Simulation summary

We ran HSE06+D3 on AgHg2GaSe4 [I-42m] and found that its cell volume V is 416.3 Å³, its number of formula units Z is 2 and its volume per atom is 26.02 Å³.
We ran DFT (r2SCAN) on Sr2BaAs2 [I-42d] and found that its volume of the conventional unit cell (Z = 16) is 2745 Å³ and its volume per atom is 34.31 Å³.